Simulation summary

Within r2SCAN, monoclinic Ba8SrAu5 in #12 is found to have an energy above hull of 34 meV/atom, a cohesive energy of 3.08 eV/atom, a states at Fermi level of 0.68 per eV per atom, an unenhanced Sommerfeld coefficient of 22.5 mJ/(mol K²), a density of 5.47 g/cm³ and a formation energy with spin-orbit coupling of -0.561 eV/atom.

Within r2SCAN, monoclinic ZrPd8Zn2 in #12 is found to have an energy above hull of 58 meV/atom, a cohesive energy of 4.29 eV/atom, a states at Fermi level of 0.51 per eV per atom, an unenhanced Sommerfeld coefficient of 13.3 mJ/(mol K²) and a density of 10.72 g/cm³.

tetragonal Sc5Mg2Pd2In in #127 was studied in r2SCAN, where its energy above hull equals 62 meV/atom, its cohesive energy equals 3.89 eV/atom, its states at Fermi level equals 0.73 per eV per atom, its unenhanced Sommerfeld coefficient equals 17.1 mJ/(mol K²) and its density equals 4.45 g/cm³.

Within r2SCAN, Ti4CNS2 in P-3m1 is found to have an energy above hull of 17 meV/atom, a cohesive energy of 6.23 eV/atom, a states at Fermi level of 0.42 per eV per atom, an unenhanced Sommerfeld coefficient of 7.84 mJ/(mol K²) and a density of 4.75 g/cm³.

Y2Au4ZnGa3 in P-4m2 was studied in r2SCAN, where its energy above hull equals 15 meV/atom, its cohesive energy equals 3.84 eV/atom, its states at Fermi level equals 0.45 per eV per atom, its unenhanced Sommerfeld coefficient equals 10.6 mJ/(mol K²), its density equals 10.56 g/cm³ and its formation energy with spin-orbit coupling equals -0.673 eV/atom.

Within r2SCAN, Pd4Ag3Sn in I4/mmm is found to have an energy above hull of 34 meV/atom, a cohesive energy of 3.79 eV/atom, a states at Fermi level of 0.29 per eV per atom, an unenhanced Sommerfeld coefficient of 5.44 mJ/(mol K²), a density of 11.01 g/cm³ and a formation energy with spin-orbit coupling of -0.250 eV/atom.

tetragonal Hf3NbFe2 in #123 was studied in r2SCAN, where its energy above hull equals 85 meV/atom, its cohesive energy equals 5.85 eV/atom, its states at Fermi level equals 0.58 per eV per atom, its unenhanced Sommerfeld coefficient equals 8.16 mJ/(mol K²), its density equals 12 g/cm³ and its formation energy with spin-orbit coupling equals -0.053 eV/atom.

Within r2SCAN, tetragonal TaFe9Al2 in #123 is found to have an energy above hull of 88 meV/atom, a cohesive energy of 4.84 eV/atom, a states at Fermi level of 0.38 per eV per atom, an unenhanced Sommerfeld coefficient of 10.8 mJ/(mol K²), a density of 8.29 g/cm³ and a formation energy with spin-orbit coupling of -0.079 eV/atom.